First-principles data

Formula & Space group & Method & Remark & Result \\
\hline
In$_5$N$_2$As$_3$ & I-4m2 & r2SCAN-L & - & volume of the unit cell 453.6 Å³; number of atoms in the cell 20; volume per atom 22.68 Å³ \\
zinc-blende GeC & F-43m & GFN1-xTB (tight binding) & - & volume of the unit cell 99.36 Å³; number of formula units Z 4 \\
Sn$_3$Ir$_2$Sc$_3$ & P-62m & r2SCAN & - & volume of the unit cell (Z = 1) 158.2 Å³ \\
BaTi(PO4)2 & C2/m & r2SCAN+U & - & volume of the unit cell 333.1 Å³; number of formula units Z 2 \\
Hg2Zn3STe4 & R3m & PET-MAD-S 1.6 (machine-learned potential) & - & volume of the unit cell (hexagonal axes, 30 atoms) 878.7 Å³ \\
Ba6BiS2I3 & C2/m & r2SCAN+rVV10 & - & volume of the unit cell (24 atoms) 946.1 Å³ \\
WSnO$_5$ & I4mm & PBE & - & volume of the unit cell (14 atoms) 267.7 Å³ \\
Sn$_5$C & P3m1 & LDA & - & volume of the unit cell 162.8 Å³; number of formula units Z 1 \\
GaSn3C3N & Pm & BEEF-vdW & - & volume of the unit cell (Z = 1) 124.0 Å³ \\
GeWO$_5$ & Amm2 & PET-OMAD-S (machine-learned potential) & - & volume of the unit cell (Z = 2) 173.9 Å³; volume per atom 12.42 Å³ \\
TiNi$_4$SiO$_8$ & F-43m & r2SCAN+rVV10 & - & volume of the unit cell (Z = 4) 544.2 Å³ \\
Sn$_4$Cu$_3$CaO$_{12}$ & Im-3 & HSE06 & - & volume of the unit cell (Z = 2) 448.8 Å³; volume per atom 11.22 Å³ \\
InSc$_4$N$_5$ & Immm & PET-OMat-S (machine-learned potential) & - & volume of the unit cell 236.5 Å³; number of formula units Z 2 \\
CoMnGe & I4mm & HISS & doubtful: it relaxed to a cell whose proportions differ from the given one's by over 8% & volume of the unit cell 85.13 Å³; number of atoms in the cell 6 \\
Mn$_7$K$_6$O$_{14}$ & R-3 & PBE+U & - & volume of the unit cell (hexagonal axes) 1086 Å³; number of formula units Z 3 \\
B2NP & Pmn21 & r2SCAN & - & volume of the unit cell 69.26 Å³; number of formula units Z 2; volume per atom 8.658 Å³ \\
Hf2Mo2C3N & Pmmm & BEEF-vdW & - & volume of the unit cell (Z = 1) 92.41 Å³ \\
CuZr$_2$Hf & P4/mmm & HISS & - & volume of the unit cell 81.57 Å³; number of formula units Z 1 \\
fluorite-type Ga$_2$Pt & - & r2SCAN & - & volume of the unit cell (12 atoms) 209.1 Å³; volume per atom 17.42 Å³ \\
RhPd$_2$Cs$_2$S$_4$ & Fmmm & r2SCAN+rVV10 & - & volume of the unit cell 927.7 Å³; number of formula units Z 4; volume per atom 25.77 Å³ \\
Ag$_2$SrBaSb$_2$ & P-3m1 & r2SCAN & - & volume of the unit cell 180.9 Å³; number of formula units Z 1 \\
PtTi3O8 & P-421m & r2SCAN+U & - & volume of the unit cell (Z = 2) 278.9 Å³ \\
PbZrO$_4$ & I-4m2 & PBEsol & - & volume of the unit cell (Z = 2) 182.7 Å³; volume per atom 15.22 Å³ \\
ZnCo$_2$ScGe$_2$ & P-3m1 & MACE-MPA-0 (machine-learned potential) & - & volume of the unit cell 88.48 Å³; number of formula units Z 1; volume per atom 14.75 Å³ \\
GaB$_3$N$_2$Sb$_2$ & P3m1 & LDA & - & volume of the unit cell (Z = 1) 98.37 Å³ \\
Cu4Hg2SnGeSe8 & Amm2 & MACE-MPA-0 (machine-learned potential) & - & volume of the unit cell 794.2 Å³; number of formula units Z 2 \\
H2FeO2 & P-3m1 & r2SCAN+rVV10 & - & volume of the unit cell (Z = 1) 40.13 Å³ \\
CdAu$_2$SiTe$_4$ & I-42m & r2SCAN & - & volume of the unit cell 494.0 Å³; number of atoms in the cell 16 \\
NbHfRu$_4$Si$_4$ & P4/mmm & PBEsol & - & volume of the unit cell 149.4 Å³; number of formula units Z 1 \\
Cu$_3$CoTi$_4$ & I4mm & PBEsol & - & volume of the unit cell (16 atoms) 216.9 Å³ \\
ordered Hg$_{0.5}$Zn$_{0.5}$Te & R3m & Stillinger-Weber (force field) & - & volume of the unit cell (hexagonal axes, 12 atoms) 370.6 Å³ \\
lutetium chromite & Pnma & PBE & not the ground state & volume of the unit cell 217.5 Å³; number of atoms in the cell 20 \\